First-principles data

formula  symmetry  method  remark  Pugh ratio (K/G)  longitudinal sound velocity vL [km s⁻¹]  shear wave velocity [km s⁻¹]  average elastic wave velocity vm [km s⁻¹]  ΘD [K]  minimum lattice contribution to the thermal conductivity [W/m-K]  experiment
LiO4RhSn  Imma, No. 74  r2SCAN meta-GGA  -  1.91  5.79  3.22  3.58  470  1.3  -
CoSi2Y3  Pnma, No. 62  r2SCAN meta-GGA  metallic, and in good metals electrons carry most of the heat  1.65  5.40  3.13  3.47  369  0.83  -
Ca6H2O13Si3  P-1, No. 2  r2SCAN meta-GGA  -  1.93  7.25  4.01  4.47  575  1.6  -
AlCa2Si2  P4/mbm, No. 127  r2SCAN meta-GGA  metallic, and in good metals electrons carry most of the heat  1.19  7.28  4.58  5.04  540  1.2  -
Ge2La2Se  R-3m, No. 166  r²SCAN+rVV10  metallic, and in good metals electrons carry most of the heat  2.57  4.04  2.05  2.29  231  0.52  -
Remeika phase Pr3Rh4Sn13  -  r2SCAN meta-GGA  metallic, and in good metals electrons carry most of the heat  1.83  4.33  2.44  2.71  282  0.63  -
Sr2In3Bi3  Pmmm  r²SCAN+rVV10  metallic, and in good metals electrons carry most of the heat  2.24  2.86  1.51  1.69  162  0.34  -
Al2CNY6  Fm-3m, No. 225  r2SCAN meta-GGA  metallic, and in good metals electrons carry most of the heat  1.24  6.37  3.97  4.38  461  1.0  -
Fe3Y2  Cmce, No. 64  r2SCAN meta-GGA  metallic, and in good metals electrons carry most of the heat  2.29  4.43  2.33  2.60  290  0.71  -
MgN6Si2Sr4  Fddd, No. 70  r2SCAN meta-GGA  -  1.99  6.06  3.32  3.70  443  1.1  -
Ca2Ga2Ni  C2/m, No. 12  r2SCAN meta-GGA  metallic, and in good metals electrons carry most of the heat  2.66  4.27  2.14  2.40  256  0.61  -
marcasite-type nickel diselenide  Pnnm, No. 58  r2SCAN meta-GGA  -  1.59  4.73  2.77  3.07  344  0.81  NiSe2 (Pa-3): Debye temperature = 297 K (calorimetric, low-temperature limit)
Na3OS3V  Cmc21, No. 36  r2SCAN meta-GGA  -  2.13  4.63  2.49  2.78  299  0.70  -
CaGaRh3Si  P-6m2, No. 187  r2SCAN meta-GGA  metallic, and in good metals electrons carry most of the heat  2.06  5.79  3.15  3.51  409  1.0  -
AgMg3Pd2Y3  P-62m, No. 189  r2SCAN meta-GGA  metallic, and in good metals electrons carry most of the heat  3.55  4.22  1.91  2.15  228  0.57  -
CrGaRhRu  F-43m, No. 216  r2SCAN meta-GGA  metallic, and in good metals electrons carry most of the heat  1.73  6.33  3.62  4.02  505  1.3  -